Formula  Functional  Work of separation [J/m²]  Work of adhesion (at most twice the metal's surface energy) [J/m²]  Contact angle [degrees]  Spacing [Å]
K(110) on MoSi-ended Mo5Si3(110) (W5Si3 structure)  r²SCAN+rVV10  1.19  0.26  0  2.62